MgN3Nb2 (space group P63/mcm, no. 193) by G0W0@HSE06 with spin-orbit coupling => E_inv (G0W0, negative for inverted bands) -0.21 eV, G₀W₀ margin of the topological class 0.14 eV